First-principles data

Within r²SCAN+rVV10, CoCrS$_2$ in #115 is found to have a phonon cut-off frequency ν$_{max}$ of 379 cm-1, an average phonon wavenumber of 239 cm-1, a Debye temperature from the mean phonon frequency of 458 K, a largest phonon band gap of 40 cm-1, a vibrational energy at 0 K of 44.4 meV atom⁻¹ and a specific heat capacity at constant volume c$_V$ (T = 298 K) of 0.503 J/g·K. Within DFT-HSE06, RhIn$_2$ in #123 is found to have a DOS within ~0.2 eV of E$_F$ of 0.365 states/eV per atom and an average v$_F$ of 9.576 10⁵ m/s. Within DFT-PBEsol, La$_3$Au$_3$Sb$_2$AsH$_3$ in #146 (remark: doubtful: the gap is so narrow that the bands may be inverted) is found to have a hole effective mass (harmonic mean over directions) of 0.150 m_0. Within r²SCAN+rVV10, NiVF6 in R-3 is found to have a largest atomic magnetic moment of 1.71 μ_B and a saturation magnetic polarisation J$_s$ of 0.00 T. Within DFT-r2SCAN, K$_2$HgBr$_3$Cl in #8 is found to have a lowest zone-center optical phonon frequency (negative if imaginary) of 21.31 cm-1, an average high-frequency dielectric constant of 3.196 and a directionally averaged long-wavelength refractive index of 1.788. Within r²SCAN+U, CsNiP3O9 in R3 is found to have a largest sphere-integrated spin magnetisation of 1.76 μ_B. ZnFe$_7$N$_2$ in #139 was studied in DFT-PBEsol, where its calculated energy band gap equals 0.00 eV. Pm on Li's site in β-Li3PO4 in Pmn21 (site 2a at 0 0.16 0) was studied in r²SCAN with HSE06 band edges (remark: further charges may be stable; 4f levels left out), where its (0/2+) thermodynamic transition level above the valence band edge equals 5.20 eV, its (0/2+) thermodynamic transition level below the conduction band edge equals 2.82 eV, its (2-/0) thermodynamic transition level above the valence band edge equals 7.27 eV and its (2-/0) thermodynamic transition level below the conduction band edge equals 0.74 eV.